Calculated properties

| Formula | Symmetry | Method | Mean linear thermal expansion coefficient at room temperature from r2SCAN [ppm/°C] | Average linear thermal expansion coefficient from 300 to 1000 K calculated with r2SCAN [ppm/°C] | Average Grüneisen parameter at room temperature (r2SCAN) | r2SCAN thermal pressure coefficient at room temperature [MPa/K] |
|---|---|---|---|---|---|---|
| TaCaN2 | R-3m, No. 166 | r2SCAN, quasi-harmonic to first order | 9.5 | 10.83 | 2.14 | 5.89 |
| TiSc2N3 | I4/mmm, No. 139 | r2SCAN, quasi-harmonic to first order | 8.1 | 9.6 | 1.89 | 5.50 |
| Co3Ni7 | C2/m | r2SCAN, quasi-harmonic to first order | 10.5 | 11.2 | 1.80 | 6.62 |
| TaDyN2 | Pnma, No. 62 | r2SCAN, quasi-harmonic to first order | 6.1 | 6.99 | 1.59 | 4.20 |
| Al2CdS4 | Cmcm, No. 63 | r2SCAN, quasi-harmonic to first order | 8.2 | 9.1 | 0.46 | 0.69 |